Calculated properties

TiAu2 (I4/mmm), +2.4% uniaxial strain along [100], other dimensions held by PBEsol+DMFT => γ 8.172 mJ/(mol K²)
B11 TiAu (P4/nmm), +1% biaxial strain in the (001) plane by PBEsol+DMFT => γ 2.990 mJ/(mol K²)
TaNbAu (No. 129) by PBEsol+DMFT => γ 5.313 mJ/(mol K²)
MoFe4Au (No. 216), ε_biax = +2% in the (001) plane by PBEsol+DMFT => γ 92.64 mJ/(mol K²)